1. manganese(II) tetrafluoroborate (Mn(BF₄)₂) (Pnma): r²SCAN+U volumetric mass density 3.01 g/cc, formation energy ΔEcp relative to the most competing phases -44 meV per atom
2. SnMnTl₂Te₄ (I4̄2m): HSE06 electronic dielectric constant 10.9, index of refraction 3.30, optical birefringence 0.114, reflectivity below the band gap 0.287, αe 47.0 Å³ per formula unit
3. TcHF₆ (P1̄): r²SCAN+rVV10 effective valence band density of states (300 K) 4.2e+20 cm^-3, energy separation to the next valence band of the same spin 0.10 eV, absolute VBM↑–VBM↓ separation 2.53 eV
4. Sc₂Hg₂Ag₂TeS₅ (P1): BEEF-vdW (remark: doubtful: it includes the strain energy of another functional's geometry) formation energy -0.73 eV atom⁻¹
5. Sm₂SiAt₂ (R3̄m): r²SCAN+rVV10 (remark: 4f levels left out) calculated min. direct gap 0.43 eV
6. MnNbTa (Imma): HSE06 (remark: doubtful: it relaxed to a cell whose proportions differ from the given one's by over 8%) lowest zone-center optical phonon frequency (negative if imaginary) 116.5 cm-1
7. AlAu₂LaGe (P4/nmm): r²SCAN average La Bader charge 1.62 e, average Au Bader charge -1.63 e, average Al Bader charge 1.69 e, average Ge Bader charge -0.04 e
8. RhRu₂Y₄ (R3̄m): r²SCAN Vzz at the Ru nucleus -0.97 ×10²¹ V/m², asymmetry parameter of the electric field gradient at Ru 0.00, modulus of the ruthenium nuclear quadrupole coupling e²Qq/h 10.8 MHz, highest nuclear quadrupole resonance frequency of ruthenium 3.25 MHz, Vzz at the Rh nucleus 0.50 ×10²¹ V/m², asymmetry parameter of the electric field gradient at Rh 0.00
9. B1 strontium telluride, Y-for-Sr substitution: HSE06 (remark: further charges may be stable) (0/+1) level relative to the valence band maximum 2.40 eV, (0/+1) level's depth below the conduction band minimum 0.05 eV
10. Ti₄C₂As (Cmcm): r²SCAN Vzz at the C nucleus -0.63 ×10²¹ V/m², asymmetry parameter of the electric field gradient at C 0.41, Vzz at the As nucleus -5.78 ×10²¹ V/m², asymmetry parameter of the electric field gradient at As 0.63, modulus of the arsenic nuclear quadrupole coupling e²Qq/h 43.5 MHz, highest nuclear quadrupole resonance frequency of arsenic 23.1 MHz
11. YBa₂HO₃ (P4/nmm), missing H atom: r²SCAN with HSE06 band edges zero-phonon line for hole capture in charge state 0 3.20 eV, dFC (hole capture, initial charge state 0) 0.98 eV, avg. phonon energy (h⁺ capture at q = 0) 46 meV, classical NMP hole-capture barrier (initial charge state 0) 1.25 eV, peak emission energy Eem for hole capture at charge 0 (if radiative) 2.22 eV, luminescence band width at 300 K for capture of a hole by the defect with charge 0 0.59 eV
12. YLu₇O₁₂ (I2₁2₁2₁): r²SCAN √⟨u²⟩ per Cartesian component for Lu at 298 K 0.061 Å, √⟨u²⟩ per Cartesian component for Y at 298 K 0.061 Å, √⟨u²⟩ per Cartesian component for O at 298 K 0.072 Å
13. Sn₂CrF₁₁ (Iba2): r²SCAN+U Cr 3d orbital occupancy per atom 3.8, normalized first moment of the occupied Cr 3d projected density of states about the VBM -2.11 eV, Sn 5s orbital occupancy per atom 0.5, normalized first moment of the occupied Sn 5s projected density of states about the VBM -7.37 eV, Sn 5p orbital occupancy per atom 0.7, normalized first moment of the occupied Sn 5p projected density of states about the VBM -4.92 eV
14. ULuCsS₅ (Cmcm): r²SCAN+rVV10 electron effective mass 19.00 m_e
15. lutetium niobate (LuNbO₄) (Cmc2₁): DD-r²SCANH calculated VBM–CBM gap 5.17 eV
16. C12H14BiBr5N2 (P21/c): r²SCAN+rVV10 elastic modulus c46 0.8 GPa
17. InZnPd (I4/mmm): r²SCAN average Pd Bader charge -0.64 e, average Zn Bader charge 0.31 e, average In Bader charge 0.34 e
18. ZnBaAsF (P4/nmm): HSE06 calculated VBM–CBM gap 1.01 eV
19. Ga₂Na₄S₅ (P2₁/c): r²SCAN bulk modulus K 32 GPa
20. zinc phosphorus trisulfide (Zn₂P₂S₆) (C2/m), (001) surface plane, terminated by 3 S, with P beneath, from the bulk band edges: HSE06 CBM depth below vacuum 3.54 eV
21. AlMnNi₂ (I4/mmm): r²SCAN plasma energy 6.80 eV, RMS Fermi velocity 7.17 ×10⁵ m/s, ρλ 8.63 ×10⁻¹⁶ Ω m², lowest Drude plasma frequency 6.28 eV, ħω_p (max) 7.72 eV, resistivity × MFP along the best axis 5.84 ×10⁻¹⁶ Ω m²
22. ZrNpCaO₆ (P3̄1c): r²SCAN+U nearest-neighbour bond length d(Np–O) 2.07 Å, nearest-neighbour bond length d(Zr–O) 2.11 Å, nearest-neighbour bond length d(Ca–O) 2.42 Å
23. Ba₂OsO₆H (Cm): r²SCAN ΔE_hull 0.0 meV per atom, E_coh 5.19 eV atom⁻¹, volumetric mass density 6.43 g/cc, DFT+SOC formation energy -2.036 eV atom⁻¹
24. ordered PdSn₀.₂₅Ge₀.₇₅ (Pm): r²SCAN Re(ε) at 633 nm -0.07, imaginary relative permittivity (2nk) at 633 nm 25